Computed values

Task: estimate the r²SCAN result for Fe2Rh9Pd (space group P4/mmm).
Answer: DOS(EF) 1.15 per eV per atom